DFT results

When Ti in P6/mmm is calculated with DFT-r2SCAN, the unit cell volume (3 atoms) is 51.04 Å³.

When NbW2RuC4 in Cmm2 is calculated with DFT (LDA), the unit cell volume (Z = 2) is 163.6 Å³.

We ran PW91 on CdZn5Se6 in P3m1 and found that its unit cell volume is 298.8 Å³ and its number of atoms in the cell is 12.

When orthorhombic perovskite SrHfO3 in Pnma is calculated with DFT-r2SCAN, the unit cell volume is 273.0 Å³ and the number of atoms in the cell is 20.